Formula & Symmetry & Functional & Result \\
\hline
B$_2$O$_6$SnZr & R$\bar{3}$ & r2SCAN+rVV10 & unit cell volume (hexagonal axes) 360.3 Å³; number of atoms in the cell 30; volume per atom 12.01 Å³ \\
Janus SSeSn & P3m1 & LDA & cell volume 69.73 Å³; number of formula units Z 1 \\
CsVCl3 & P63/mmc & r2SCAN+U+rVV10 & cell volume V 268.2 Å³; number of formula units Z 2 \\
ordered Hg0.5Cd0.5Se0.25S0.25Te0.5 & No. 25 & PET-OMat-S+D3(BJ) (machine-learned potential) & unit cell volume (16 atoms) 496.0 Å³ \\
infinite-layer FeO$_2$Sr & - & PBE & unit cell volume 54.02 Å³; number of formula units Z 1 \\
FHLa$_2$S$_2$ & Pmmn & PBEsol & unit-cell volume 218.1 Å³; number of atoms in the cell 12; volume per atom 18.18 Å³ \\
SnO2(N2O4) & Pca21 & r2SCAN+rVV10 & unit cell volume 872.6 Å³; number of formula units Z 8 \\
TiTaAlC & P63mc & r²SCAN & conventional cell volume 112.1 Å³; number of atoms in the cell 8; volume per atom 14.01 Å³ \\
rubidium lanthanum hafnium oxide RbLaHf$_2$O$_6$ & P4/mmm & PBE & unit cell volume 141.8 Å³; number of atoms in the cell 10 \\
BBr$_4$K & P4/nbm & r²SCAN & cell volume 382.8 Å³; number of atoms in the cell 12 \\
AcBrS & R$\bar{3}$m & r2SCAN+rVV10 & conventional cell volume (hexagonal axes) 607.5 Å³; number of formula units Z 6; volume per atom 33.75 Å³ \\
Mg3BiSb5 & I212121 & r2SCAN+rVV10 & unit cell volume (Z = 4) 1116 Å³; volume per atom 30.99 Å³ \\
scandium nitride Sc$_2$N & I4/m & r²SCAN & unit-cell volume 414.2 Å³; number of formula units Z 8; volume per atom 17.26 Å³ \\
BaF$_6$Ge & Fm$\bar{3}$m & r²SCAN & cell volume 675.8 Å³; number of formula units Z 4 \\
Ge$_2$SiSn & R3m & PBEsol & conventional cell volume (hexagonal axes, 12 atoms) 298.0 Å³ \\
Sc-Zr-In compound ScZr$_6$In & P$\bar{6}$m2 & r²SCAN & conventional cell volume 184.3 Å³; number of atoms in the cell 8 \\